1T-TiTe2 in P-3m1 was studied in r2SCAN+D3(BJ), where its unit cell volume equals 80.93 Å³ and its number of atoms in the cell equals 3.

Within HSE06, orthorhombic Ag1 Ba1 In1 S1 Se2 in No. 63 is found to have a unit cell volume (Z = 4) of 607.9 Å³.

Within HSE06, rhombohedral ordered Hg0.25Zn0.75Se in No. 160 is found to have a unit cell volume (hexagonal axes) of 591.6 Å³ and a number of atoms in the cell of 24.

cubic Al1 La1 O6 Sn1 Ti1 in No. 216 was studied in PBEsol, where its unit cell volume equals 452.9 Å³, its number of formula units Z equals 4 and its volume per atom equals 11.32 Å³.